First-principles data

At the r2SCAN+rVV10 level, trigonal RbKTiCl6 (rubidium potassium titanium chloride) (P312) shows a calculated band-gap energy of 2.6 eV.